Computed values

| Crystal | Space group | Case | expt. | Method | Electronic specific heat coefficient [mJ/(mol K²)] |
|---|---|---|---|---|---|
| orthorhombic Zr₄FeCu₃ intermetallic | Pmmm | - | - | PBEsol+DMFT | 21.912 |
| tetragonal Ti₂RhPt intermetallic | P4/mmm | - | - | PBEsol+DMFT | 14.068 |
| hexagonal SnVS₂Se₂ | P6̄m2 | - | - | PBEsol+DMFT | 10.956 |
| CrB-type NbB | Cmcm | -2% uniaxial strain along [100] | unstrained NbB (Cmcm): Sommerfeld coefficient 1.55 mJ/(mol K²) | PBEsol+DMFT | 1.288 |